DFT results

We ran PBEsol, with HSE06's band energies on Si11As4 [F-43m] (carriers: both) and found that its hole mobility along the highest-mobility axis (full matrix elements) is 120 cm2/V·s, its hole weighted mobility μ_w (mobility × DOS mass^(3/2)) is 410 cm2/V·s, its hole transport lifetime τ_tr is 36 fs, its magnitude of the Seebeck coefficient at a hole concentration of 10¹⁸ cm⁻³ in that model is 550 uV/K, its acoustic scattering fraction of the p-type resistivity ρ_ac/ρ (nearest 5%) is 20 % and its density of states effective mass m*_d of holes from HSE06 bands is 2.31 m_e. When F-43m BP(110) deposited on R-3m AgInO2(01-12) is calculated with r²SCAN+rVV10 with HSE06 band edges, the E_v(BP) - E_v(AgInO2) is 1.09 eV and the E_c(BP) - E_c(AgInO2) is 1.42 eV. When a Ba atom occupying a Ca lattice site (4-fold site) in Ca4 N2 Pd1 [Cmcm] (substituted fraction x = 1/16) is calculated with DFT-HSE06, the cell parameter a is 3.749 angstrom, the b is 12.30 angstrom, the cell length c is 12.33 angstrom, the avg. dopant–NN distance (4 neighbors) is 2.789 angstrom and the volumetric strain based on volume per atom is 2.937 %. We ran DFT-r2SCAN on Ca1 Mg2 Zn6 [P6/mmm] and found that its spectral width of the hyperbolic regime is 0.00 eV and its absorptive part ε_2 of the interband dielectric function averaged from 800 to 2500 nm is 53.